| crystal | symmetry | system | method | remark | result |
|---|---|---|---|---|---|
| SrY2S3 | P-3m1 | P3m1 order with 33% unlike pairs | optB88-vdW | doubtful: a label or description may not fit the structure that was computed | near-Fermi-level density of states (DOS, window half-width ≈ 0.4 eV) 0.364 states/eV per atom |
| Ba5Zn6 | P-6m2 | - | rev-vdW-DF2 | - | near-Fermi-level density of states (DOS, window half-width ≈ 0.4 eV) 0.836 states/eV per atom |
| Au4ZnGe | Fddd | - | optPBE-vdW | - | near-Fermi-level density of states (DOS, window half-width ≈ 0.4 eV) 0.366 states/eV per atom |
| MgLa5Sc2 | I4mm, tetragonal | neutral magnesium interstitial, periodic cell with 32 atoms | PBEsol | - | near-Fermi-level density of states (DOS, window half-width ≈ 0.4 eV) 1.353 states/eV per atom |
| Pd5BiSe2 | - | In substituting for Bi in a sheet, 1 in 4 | PBEsol | - | near-Fermi-level density of states (DOS, window half-width ≈ 0.4 eV) 0.581 states/eV per atom |
| BaSr3In4As2P2 | I4mm, tetragonal | superlattice with a 1 + 1 repeat | HISS | - | near-Fermi-level density of states (DOS, window half-width ≈ 0.4 eV) 0.174 states/eV per atom |
| Zr5Al3 | Fmmm, orthorhombic | - | PBEsol | - | near-Fermi-level density of states (DOS, window half-width ≈ 0.4 eV) 0.917 states/eV per atom |
| MnSeS | P3m1, trigonal | superlattice with a 3 + 3 repeat | r²SCAN+rVV10 | - | near-Fermi-level density of states (DOS, window half-width ≈ 0.4 eV) 0.251 states/eV per atom; spin polarization near EF 71.93 %; maximum spin magnetic moment on a single atom 3.311 Bohr magnetons |
| MgTiTa | P4/nmm, tetragonal | aluminum dopant on a magnesium site, 5.56% Al substitution | r²SCAN | - | near-Fermi-level density of states (DOS, window half-width ≈ 0.4 eV) 0.886 states/eV per atom |
| FeGa2Al6 | P-62m, hexagonal | 120-degree spiral spin configuration | LDA | - | near-Fermi-level density of states (DOS, window half-width ≈ 0.4 eV) 0.354 states/eV per atom; maximum spin magnetic moment on a single atom 0.362 Bohr magnetons |
| Os4Al | I4/m | - | PBEsol | - | near-Fermi-level density of states (DOS, window half-width ≈ 0.4 eV) 0.940 states/eV per atom |
| B2 CoGa | Pm-3m, cubic | calcium dopant on a gallium site, 25% Ca substitution | PBEsol | - | near-Fermi-level density of states (DOS, window half-width ≈ 0.4 eV) 0.630 states/eV per atom |
| Cr2Rh | Fd-3m, cubic | manganese dopant on a chromium site, 1/16 substitution | BLYP | - | near-Fermi-level density of states (DOS, window half-width ≈ 0.4 eV) 0.927 states/eV per atom |
| U2Cu4As5 | I4/mmm | - | PBEsol+D3(BJ) | - | near-Fermi-level density of states (DOS, window half-width ≈ 0.4 eV) 1.020 states/eV per atom; spin polarization near EF 59.11 %; maximum spin magnetic moment on a single atom 1.450 Bohr magnetons |
| NbW3S3Se5 | P3m1, trigonal | - | GFN1-xTB (tight binding) | doubtful: it relaxed to a cell whose proportions differ from the given one's by over 8% | near-Fermi-level density of states (DOS, window half-width ≈ 0.4 eV) 0.356 states/eV per atom |
| WFeRu6 | P4/mmm, tetragonal | under +1.12% shear between [001] and [110] | PBEsol | not the ground state | near-Fermi-level density of states (DOS, window half-width ≈ 0.4 eV) 1.124 states/eV per atom; maximum spin magnetic moment on a single atom 1.762 Bohr magnetons; ΔE vs. the undeformed cell 1.130 meV atom⁻¹; shearing stress 2.417 GPa |
| Ta3Nb3W4Mo4 | Amm2 | Amm2 order with 33% unlike pairs | r²SCAN | - | near-Fermi-level density of states (DOS, window half-width ≈ 0.4 eV) 0.610 states/eV per atom; energy difference ΔE with respect to the Cmmm ordered configuration -2.696 meV atom⁻¹ |
| PuWC2 | Pnma | neutral Pu vacancy, 32-atom cell | PBEsol+SOC | - | near-Fermi-level density of states (DOS, window half-width ≈ 0.4 eV) 1.048 states/eV per atom; total magnetic moment per cell 3.399 Bohr magnetons; maximum spin magnetic moment on a single atom 3.224 Bohr magnetons; maximum absolute local orbital moment 1.982 Bohr magnetons |
| TiVMoSnS8 | P2/m, monoclinic | - | HSE06+D3(BJ) | - | near-Fermi-level density of states (DOS, window half-width ≈ 0.4 eV) 0.216 states/eV per atom; spin polarization near EF 76.77 %; maximum spin magnetic moment on a single atom 1.480 Bohr magnetons |
| HfWAg | P4/nmm, tetragonal | - | r²SCAN+SOC | - | near-Fermi-level density of states (DOS, window half-width ≈ 0.4 eV) 0.447 states/eV per atom |
| Ba10CaLa | I4/mmm, tetragonal | +2% (100) biaxial strain | PBEsol | - | near-Fermi-level density of states (DOS, window half-width ≈ 0.4 eV) 1.551 states/eV per atom; ΔE vs. the undeformed cell 3.308 meV atom⁻¹; mean in-plane stress σ∥ (positive = tensile) 0.467 GPa |
| NbVF6 | I4/mmm, tetragonal | - | PBEsol+SOC | - | near-Fermi-level density of states (DOS, window half-width ≈ 0.4 eV) 0.520 states/eV per atom; maximum spin magnetic moment on a single atom 2.276 Bohr magnetons; maximum absolute local orbital moment 0.121 Bohr magnetons |
| Fe13Ge3 | Pm-3m, cubic | uniaxial strain ∥ [111]: +3%, transverse dimensions constant | HSE06 | - | near-Fermi-level density of states (DOS, window half-width ≈ 0.4 eV) 0.307 states/eV per atom; spin polarization near EF -24.27 %; maximum spin magnetic moment on a single atom 3.169 Bohr magnetons |
| RuCu2 | Cmcm, orthorhombic | - | LDA | - | near-Fermi-level density of states (DOS, window half-width ≈ 0.4 eV) 0.987 states/eV per atom |
| TiWMo2Si8 | P4/mmm, tetragonal | - | HSE06 | - | near-Fermi-level density of states (DOS, window half-width ≈ 0.4 eV) 0.168 states/eV per atom; Voigt–Reuss–Hill shear modulus 173.7 GPa; Young's modulus (Voigt–Reuss–Hill average) 407.9 GPa; elastic stiffness constant C11 362.6 GPa; elastic stiffness constant C12 152.9 GPa; elastic stiffness constant C13 97.05 GPa |
| La3Al2Tl2Sn2 | Cm, monoclinic | - | TM | - | near-Fermi-level density of states (DOS, window half-width ≈ 0.4 eV) 0.397 states/eV per atom |
| Sr2Ca2Ga3GeN4 | Pm | - | HISS | - | near-Fermi-level density of states (DOS, window half-width ≈ 0.4 eV) 0.131 states/eV per atom |
| Zr2PdNiGe4 | Pm, monoclinic | - | PBEsol | - | near-Fermi-level density of states (DOS, window half-width ≈ 0.4 eV) 0.363 states/eV per atom |
| MoAs | P3m1 | - | r²SCAN | - | near-Fermi-level density of states (DOS, window half-width ≈ 0.4 eV) 0.453 states/eV per atom |
| HfZrIr2W2 | Imm2, orthorhombic | - | MS-B86bl | - | near-Fermi-level density of states (DOS, window half-width ≈ 0.4 eV) 0.851 states/eV per atom |
| Ta | Im-3m | - | HISS | - | near-Fermi-level density of states (DOS, window half-width ≈ 0.4 eV) 1.044 states/eV per atom |
| W2Ti2S3Te5 | P3m1, trigonal | - | r²SCAN | - | near-Fermi-level density of states (DOS, window half-width ≈ 0.4 eV) 0.369 states/eV per atom |